{"formula": "Pb3(BO3)2", "sg": "C2/m, no. 12", "case": "scheme: MBD-FI, parts: layers", "xc": "HSE06+MBD-FI", "HSE06 exfoliation energy per unit area with many-body dispersion (MBD-FI) [meV Å⁻²]": 17.9}